## AuTiZn (space group No. 194)
PBEsol results
unit cell volume (6 atoms): 94.70 Å³